Crystal  Space group  Functional  Electron phonon coupling lambda  Three lowest branches share of lambda [%]  Superconducting temperature [K]  Superconducting temperature anisotropic [K]  Sommerfeld coefficient with phonon enhancement [mJ/(K² mol of formula units)]  States of both spins at Fermi level [per eV per atom]
Ru2BaP2  I4/mmm, No. 139  r²SCAN  0.23  22  0.00  0.00  4.8  0.33
Ni2Nb4N  Fd-3m, No. 227  r²SCAN  0.34  5  0.00  0.00  12  0.54
SnAuNb2  I4/mmm, No. 139  PBEsol + SOC  0.25  31  0.00  0.00  4.2  0.36
Ga2NiSc  Cmcm, No. 63  r²SCAN  0.28  24  0.00  0.00  4.6  0.38